DFT results

Q: What does PBEsol give for Ga2O3 in Pnma (remark: doubtful: the cells may differ in a second way, such as a distortion that only some of them made, so their differences needn't come from the stated change)?
A: The volume of the conventional unit cell is 236.3 Å³ and the number of formula units Z is 4.

Q: What does PBEsol give for Y2RhCdAl4 in Amm2?
A: The volume of the conventional unit cell is 306.2 Å³, the number of formula units Z is 2 and the volume per atom is 19.14 Å³.

Task: estimate the r2SCAN result for Ag2 Mo3 O16 Se3 in #5.
Answer: volume of the conventional unit cell 677.3 Å³ and number of formula units Z 2

Q: What does r2SCAN+rVV10 give for sodium protactinium plutonium telluride (Na3PaPu2Te6) in #12?
A: The volume of the conventional unit cell (24 atoms) is 780.7 Å³.

Task: estimate the PET-OMat-S+D3(BJ) (machine-learned potential) result for indium aluminum nitride (InAlN2) in #156.
Answer: volume of the conventional unit cell 155.7 Å³ and number of formula units Z 3

Q: What does PBE give for N2 O1 Sr4 in #139?
A: The volume of the conventional unit cell is 308.1 Å³ and the number of formula units Z is 2.

Task: estimate the SevenNet-0 (machine-learned potential) result for sodium zirconium oxide (NaZr3O6) in #8.
Answer: volume of the conventional unit cell 268.8 Å³, number of formula units Z 2 and volume per atom 13.44 Å³

Task: estimate the PBEsol result for S1 Se2 Zn3 in #156.
Answer: volume of the conventional unit cell 127.4 Å³, number of formula units Z 1 and volume per atom 21.23 Å³

Q: What does PET-MAD-S 1.6 (machine-learned potential) give for intermetallic Sc2ZnAl in #123?
A: The volume of the conventional unit cell (Z = 1) is 75.58 Å³.

Q: What does rev-vdW-DF2 give for hexagonal close-packed Zn?
A: The volume of the conventional unit cell (2 atoms) is 29.59 Å³ and the volume per atom is 14.80 Å³.

Q: What does PBEsol give for barium cadmium germanide (BaCdGe) in #194?
A: The volume of the conventional unit cell is 176.4 Å³ and the number of atoms in the cell is 6.

Q: What does r2SCAN+rVV10 give for Cs8I3Br5 in R-3m?
A: The volume of the conventional unit cell (hexagonal axes) is 2424 Å³, the number of atoms in the cell is 48 and the volume per atom is 50.51 Å³.